First-principles data

## zircon-type NdVO4, free carriers (electrons)
HSE06 results
thermoelectric power at 600 K and a carrier density of 1e+18 cm⁻³: -590 μV/K
thermoelectric power at 600 K and a carrier density of 1e+19 cm⁻³: -393 μV/K
thermoelectric power at 600 K and a carrier density of 1e+20 cm⁻³: -203 μV/K
thermoelectric power at 600 K and a carrier density of 1e+21 cm⁻³: -65 μV/K

## HfTiSe4 (P2/m), free carriers (electrons)
HSE06 + SOC results
thermoelectric power at 600 K and a carrier density of 1e+18 cm⁻³: 66 μV/K
thermoelectric power at 600 K and a carrier density of 1e+19 cm⁻³: -269 μV/K
thermoelectric power at 600 K and a carrier density of 1e+20 cm⁻³: -288 μV/K
thermoelectric power at 600 K and a carrier density of 1e+21 cm⁻³: -132 μV/K

## Li2PdO2 (Immm), hole transport
r2SCAN + SOC results
thermoelectric power at 600 K and a carrier density of 1e+18 cm⁻³: 820 μV/K
thermoelectric power at 600 K and a carrier density of 1e+19 cm⁻³: 621 μV/K
thermoelectric power at 600 K and a carrier density of 1e+20 cm⁻³: 423 μV/K
thermoelectric power at 600 K and a carrier density of 1e+21 cm⁻³: 230 μV/K

## Ga8As7P (F-43m), hole transport
HSE06 + SOC results
thermoelectric power at 600 K and a carrier density of 1e+18 cm⁻³: 546 μV/K
thermoelectric power at 600 K and a carrier density of 1e+19 cm⁻³: 350 μV/K
thermoelectric power at 600 K and a carrier density of 1e+20 cm⁻³: 177 μV/K
thermoelectric power at 600 K and a carrier density of 1e+21 cm⁻³: 74 μV/K

## CaMg2P2 (P-3m1), hole transport
HSE06 + SOC results
thermoelectric power at 600 K and a carrier density of 1e+18 cm⁻³: 560 μV/K
thermoelectric power at 600 K and a carrier density of 1e+19 cm⁻³: 365 μV/K
thermoelectric power at 600 K and a carrier density of 1e+20 cm⁻³: 199 μV/K
thermoelectric power at 600 K and a carrier density of 1e+21 cm⁻³: 90 μV/K

## Mg2AuGaSe4 (I-42m), free carriers (electrons)
r2SCAN + SOC results
thermoelectric power at 600 K and a carrier density of 1e+18 cm⁻³: -343 μV/K
thermoelectric power at 600 K and a carrier density of 1e+19 cm⁻³: -162 μV/K
thermoelectric power at 600 K and a carrier density of 1e+20 cm⁻³: -51 μV/K

## Na4TiO4 (P-1), hole transport
HSE06 + SOC results
remark: The holes are so heavy that they may hop rather than move in bands, which the calculation assumes
thermoelectric power at 600 K and a carrier density of 1e+18 cm⁻³: 879 μV/K
thermoelectric power at 600 K and a carrier density of 1e+19 cm⁻³: 681 μV/K
thermoelectric power at 600 K and a carrier density of 1e+20 cm⁻³: 483 μV/K
thermoelectric power at 600 K and a carrier density of 1e+21 cm⁻³: 286 μV/K

## Sr4Al6O12(SO4) (I-43m), electrons
r2SCAN + SOC results
thermoelectric power at 600 K and a carrier density of 1e+18 cm⁻³: -495 μV/K
thermoelectric power at 600 K and a carrier density of 1e+19 cm⁻³: -300 μV/K
thermoelectric power at 600 K and a carrier density of 1e+20 cm⁻³: -125 μV/K

## SrTe3O8 (P4_2/m), free carriers (electrons)
HSE06 + SOC results
thermoelectric power at 600 K and a carrier density of 1e+18 cm⁻³: -630 μV/K
thermoelectric power at 600 K and a carrier density of 1e+19 cm⁻³: -432 μV/K
thermoelectric power at 600 K and a carrier density of 1e+20 cm⁻³: -242 μV/K
thermoelectric power at 600 K and a carrier density of 1e+21 cm⁻³: -93 μV/K

## stannite Cu2ZnSnS4, free carriers (electrons)
HSE06 + SOC results
thermoelectric power at 600 K and a carrier density of 1e+18 cm⁻³: -369 μV/K
thermoelectric power at 600 K and a carrier density of 1e+19 cm⁻³: -185 μV/K
thermoelectric power at 600 K and a carrier density of 1e+20 cm⁻³: -78 μV/K

## kesterite Ag2ZnGeSe4, hole transport
HSE06 + SOC results
thermoelectric power at 600 K and a carrier density of 1e+18 cm⁻³: 596 μV/K
thermoelectric power at 600 K and a carrier density of 1e+19 cm⁻³: 401 μV/K
thermoelectric power at 600 K and a carrier density of 1e+20 cm⁻³: 227 μV/K
thermoelectric power at 600 K and a carrier density of 1e+21 cm⁻³: 104 μV/K

## KNaThF6 (P-3), electrons
r2SCAN + SOC results
remark: The electrons are so heavy that they may hop rather than move in bands, which the calculation assumes
thermoelectric power at 600 K and a carrier density of 1e+18 cm⁻³: -822 μV/K
thermoelectric power at 600 K and a carrier density of 1e+19 cm⁻³: -623 μV/K
thermoelectric power at 600 K and a carrier density of 1e+20 cm⁻³: -425 μV/K
thermoelectric power at 600 K and a carrier density of 1e+21 cm⁻³: -226 μV/K

## GaF3 (R-3c), holes
r2SCAN + SOC results
remark: The holes are so heavy that they may hop rather than move in bands, which the calculation assumes
thermoelectric power at 600 K and a carrier density of 1e+18 cm⁻³: 910 μV/K
thermoelectric power at 600 K and a carrier density of 1e+19 cm⁻³: 712 μV/K
thermoelectric power at 600 K and a carrier density of 1e+20 cm⁻³: 514 μV/K
thermoelectric power at 600 K and a carrier density of 1e+21 cm⁻³: 315 μV/K

## rocksalt PbSe, free carriers (electrons)
r2SCAN + SOC results
remark: The undoped crystal's own electrons and holes change the coefficient by 10 μV/K or more up to 10¹⁸ per cm³ at 300 K, up to 10¹⁹ at 600 K and up to 10¹⁹ at 900 K, and the second set's often at heavier doping and lower temperature too. Those values hang on the gap, and on giving electrons and holes the same relaxation time. r2SCAN usually makes a gap too narrow. HSE06 gives these bands a gap of 0.14 eV
thermoelectric power at 600 K and a carrier density of 1e+18 cm⁻³: -42 μV/K
thermoelectric power at 600 K and a carrier density of 1e+19 cm⁻³: -162 μV/K
thermoelectric power at 600 K and a carrier density of 1e+20 cm⁻³: -102 μV/K

## CdGaON (Pca2_1), free carriers (electrons)
r2SCAN + SOC results
remark: The undoped crystal's own electrons and holes change the coefficient by 10 μV/K or more up to 10¹⁸ per cm³ at 900 K, and the second set's often at heavier doping and lower temperature too. Those values hang on the gap, and on giving electrons and holes the same relaxation time. r2SCAN usually makes a gap too narrow. HSE06 gives these bands a gap of 1.64 eV
thermoelectric power at 600 K and a carrier density of 1e+18 cm⁻³: -346 μV/K
thermoelectric power at 600 K and a carrier density of 1e+19 cm⁻³: -165 μV/K
thermoelectric power at 600 K and a carrier density of 1e+20 cm⁻³: -55 μV/K

## LiSr3NbO6 (R-3c), free carriers (electrons)
HSE06 + SOC results
thermoelectric power at 600 K and a carrier density of 1e+18 cm⁻³: -744 μV/K
thermoelectric power at 600 K and a carrier density of 1e+19 cm⁻³: -545 μV/K
thermoelectric power at 600 K and a carrier density of 1e+20 cm⁻³: -348 μV/K
thermoelectric power at 600 K and a carrier density of 1e+21 cm⁻³: -154 μV/K

## Zn4TeSe3 (P-43m), hole transport
r2SCAN + SOC results
thermoelectric power at 600 K and a carrier density of 1e+18 cm⁻³: 584 μV/K
thermoelectric power at 600 K and a carrier density of 1e+19 cm⁻³: 387 μV/K
thermoelectric power at 600 K and a carrier density of 1e+20 cm⁻³: 202 μV/K
thermoelectric power at 600 K and a carrier density of 1e+21 cm⁻³: 78 μV/K

## Bi4SnS7 (P-3m1), electrons
HSE06 + SOC results
thermoelectric power at 600 K and a carrier density of 1e+18 cm⁻³: -334 μV/K
thermoelectric power at 600 K and a carrier density of 1e+19 cm⁻³: -234 μV/K
thermoelectric power at 600 K and a carrier density of 1e+20 cm⁻³: -86 μV/K

## SnSbBS4 (P2_1), hole transport
HSE06 + SOC results
thermoelectric power at 600 K and a carrier density of 1e+18 cm⁻³: 661 μV/K
thermoelectric power at 600 K and a carrier density of 1e+19 cm⁻³: 463 μV/K
thermoelectric power at 600 K and a carrier density of 1e+20 cm⁻³: 266 μV/K
thermoelectric power at 600 K and a carrier density of 1e+21 cm⁻³: 80 μV/K

## Ba2GaHP4O14 (P-1), hole transport
HSE06 + SOC results
thermoelectric power at 600 K and a carrier density of 1e+18 cm⁻³: 768 μV/K
thermoelectric power at 600 K and a carrier density of 1e+19 cm⁻³: 570 μV/K
thermoelectric power at 600 K and a carrier density of 1e+20 cm⁻³: 371 μV/K
thermoelectric power at 600 K and a carrier density of 1e+21 cm⁻³: 173 μV/K

## BaGa2B2O7 (Cmcm), holes
r2SCAN + SOC results
thermoelectric power at 600 K and a carrier density of 1e+18 cm⁻³: 797 μV/K
thermoelectric power at 600 K and a carrier density of 1e+19 cm⁻³: 599 μV/K
thermoelectric power at 600 K and a carrier density of 1e+20 cm⁻³: 400 μV/K
thermoelectric power at 600 K and a carrier density of 1e+21 cm⁻³: 202 μV/K

## HfAs2 (Pnma), holes
r2SCAN + SOC results
remark: The undoped crystal's own electrons and holes change the coefficient by 10 μV/K or more up to 10²⁰ per cm³ at 300 K, up to 10²⁰ at 600 K and up to 10²¹ at 900 K, and the second set's often at heavier doping and lower temperature too. Those values, of which some even have their sign reversed, hang on the overlap, and on giving electrons and holes the same relaxation time. r2SCAN can close a real gap
thermoelectric power at 600 K and a carrier density of 1e+18 cm⁻³: -12 μV/K
thermoelectric power at 600 K and a carrier density of 1e+19 cm⁻³: -11 μV/K
thermoelectric power at 600 K and a carrier density of 1e+20 cm⁻³: -4 μV/K
thermoelectric power at 600 K and a carrier density of 1e+21 cm⁻³: 33 μV/K

## W3MoSe8 (P-6m2), free carriers (electrons)
HSE06 + SOC results
thermoelectric power at 600 K and a carrier density of 1e+18 cm⁻³: -643 μV/K
thermoelectric power at 600 K and a carrier density of 1e+19 cm⁻³: -446 μV/K
thermoelectric power at 600 K and a carrier density of 1e+20 cm⁻³: -254 μV/K
thermoelectric power at 600 K and a carrier density of 1e+21 cm⁻³: -96 μV/K

## AgGeF5 (C2/c), electrons
HSE06 + SOC results
thermoelectric power at 600 K and a carrier density of 1e+18 cm⁻³: -506 μV/K
thermoelectric power at 600 K and a carrier density of 1e+19 cm⁻³: -310 μV/K
thermoelectric power at 600 K and a carrier density of 1e+20 cm⁻³: -133 μV/K